DFT results

| formula | space group | system | functional | remark | frequency of the lowest Γ-point optical mode (negative values denote imaginary frequencies) [1/cm] |
|---|---|---|---|---|---|
| HfScZnGa | F-43m | - | r2SCAN meta-GGA | - | 148.3 |
| Ba₅Se₄Te | Immm, #71 | - | PET-OMat-S+D3(BJ) (machine-learned potential) | - | 43.67 |
| gallium telluride | R3̄m, #166 | +0.75% uniaxial strain along [11-20] | rVV10 | - | 44.20 |
| Au2Al2Se3Te | C2 | - | SevenNet-0+D3(BJ) (machine-learned potential) | doubtful: it relaxed to a cell whose proportions differ from the given one's by over 8% | 29.41 |